Calculated properties

Crystal, Space group, System, Functional, Remark, ε(0/2−) − E_v [eV]
hafnium dioxide, Pca2₁, hafnium–oxygen divacancy (Va_{Hf}–Va_{O}), DFT-r2SCAN, the host may rearrange around v_Hf–v_O(0), 0.62